First-principles data

1. ordered SiTe₀.₅S₀.₅ in #1: hybrid DFT (HSE06) calculated energy gap 1.08 eV
2. Na₂H₂Se in #15: r2SCAN shifted to the HSE06 gap 589 nm refractive index for polarization 35° off the c-axis 1.94, n (E ∥ b, λ = 589 nm) 2.02, refractive index at 589 nm in a direction 55° from the a axis 2.03
3. KYTe₂ in #166: HSE06 with spin-orbit coupling where it matters, over all directions electron effective mass m* 0.50 m_0
4. ordered Hf₀.₇₅Ti₀.₂₅O₂ in #121, native Hf interstitial: r2SCAN with HSE06 band edges (remark: further charges may be stable) d_FC (hole capture, initial charge state +3) 0.78 eV, mean energy of the phonons coupled to hole capture by a centre of charge +3 73 meV, lower-bound Huang-Rhys factor for capture of a hole by the defect with charge +3 10.7, emission FWHM at room temperature for hole capture in charge state +3 0.60 eV
5. Ca₃YZn₄ in #123: DFT (r2SCAN) optical dielectric constant (real part, 633 nm) -3.8, imaginary dielectric function ε_2(633 nm) 9.3
6. SrZn2Sb2 in Amm2: r2SCAN+rVV10 zz component of the Sr electric-field-gradient tensor in its principal axis system -3.57 ×10²¹ V/m², EFG asymmetry parameter η at the Sr site 0.05, magnitude of the Sr quadrupole coupling constant 26.3 MHz, highest-frequency Sr NQR line 4.39 MHz
7. TiSn₂S₂Te₂Se₂ in #12: DFT (LDA) density of states N(E) averaged over approximately E_F ± 0.4 eV 0.365 states/eV per atom
8. BaYCl5 in C2/c: r2SCAN+rVV10 electron effective mass along c 0.80 m_0, electron effective mass along b 4.4 m_0, electron effective mass m* parallel to the reciprocal axis a* 5.7 m_0
9. C6H4Br2O2Se in Pc, at 2 GPa: r2SCAN+D3(BJ) lowest q = 0 optical phonon frequency ν_opt (minus sign if imaginary) 30.59 cm-1
10. Co₂Si₃ in #116: SevenNet-0 (machine-learned potential) volume per atom 12.3 Å³/atom
11. Ba₂BiV₃O₁₁ in #14: DFT (r2SCAN) electron effective mass m* 5.50 m_0
12. CsLaTe4 in P4/nbm: r2SCAN+rVV10 5p-projected electron count per Cs site in the occupied bands 6.0, cesium 5p band centre (filled states only, valence band top at zero) -9.01 eV, 5d-projected electron count per La site in the occupied bands 1.9, 4f-projected electron count per La site in the occupied bands 0.2, lanthanum 4f band centre (filled states only, valence band top at zero) -1.59 eV, 5s-projected electron count per Te site in the occupied bands 1.8
13. P42/nmc ZrO2(001) on I-43m Li3NbO4(100): r2SCAN+rVV10 with HSE06 band edges valence band offset of ZrO₂ with respect to Li₃NbO₄ 0.727 eV, conduction band offset of ZrO₂ with respect to Li₃NbO₄ 0.935 eV
14. MgAuZn in #63: DFT (r2SCAN) mean Bader basin volume V_Bader of Mg 6.4 Å³, mean Bader basin volume V_Bader of Au 30.5 Å³, mean Bader basin volume V_Bader of Zn 15.6 Å³
15. Pb₃Mn₅V₂O₁₆ in #164: r2SCAN+U shifted to the HSE06 gap refractive index n (λ → ∞) 2.52, ε_∞ 6.37, n(589 nm) 2.96, optical anisotropy Δn in the long-wavelength limit 0.022, 589 nm birefringence 0.090, direct absorption onset at α = 1 μm⁻¹ 1.93 eV
16. Bi₁₂SnO₂₀ in #197: a search for surface states (r2SCAN) (remark: may differ on a face or cut of like energy) calculated in-gap extent of unoccupied surface states below the bulk CBM 0.00 eV, calculated intrusion of filled surface bands into the bulk gap 0.19 eV, calculated portion of the bandgap spanned by surface states 0.19 eV
17. Ti₅Rh₄Ir in #123: DFT (r2SCAN) ρλ product along the least favorable axis 11.1 ×10⁻¹⁶ Ω m², degree of spin polarization of the current -5 %
18. Ba₂In₂P₂O in #139: MACE-MPA-0 (machine-learned potential) volume per atom 26.0 Å³/atom
19. Rb₂BaU₂S₇ in #139: r2SCAN+rVV10 average Rb Bader charge 0.84 e, average Ba Bader charge 1.58 e, average U Bader charge 2.15 e, average S Bader charge -1.08 e
20. wurtzite GaN in P63mc, Cd on Ga's site next to F on N's site: hybrid DFT (HSE06) metastable trap level E_t − E_v (0/-1) 2.89 eV, metastable trap depth E_c − E_t (0/-1) 0.31 eV
21. AgMnIrCl6 in P-31c: r2SCAN+U zz component of the Cl electric-field-gradient tensor in its principal axis system 17.6 ×10²¹ V/m², EFG asymmetry parameter η at the Cl site 0.75, magnitude of the Cl quadrupole coupling constant 34.9 MHz, highest-frequency Cl NQR line 19.0 MHz
22. C₁₀H₁₂O₃ in #4: r2SCAN+rVV10 energy separation between the two highest valence bands 0.00 eV
23. Cs₂PdF₆ in #225: hybrid DFT (HSE06) ε_∞ 2.24, refractive index (RI) 1.50, birefringence 0.000, sub-bandgap reflectance 0.039, α_e 12.8 Å³ per formula unit
24. Ca₂CdP₂ in #36: ensemble Monte Carlo (on r2SCAN's valleys corrected by HSE06) drop in electron drift velocity from its peak to its value at twice the peak field 12 %, maximum electron drift velocity 1.11 10⁷ cm/s, field E at which electron v_d reaches 90% of v_max 64 kV/cm, electron drift mobility in the field direction from Monte Carlo simulation 270 cm2/V·s, mean electron energy ⟨E⟩ (F = 100 kV/cm) 0.111 eV, average electron transit velocity for the first 50 nm traveled in a 100 kV/cm field 1.10 10⁷ cm/s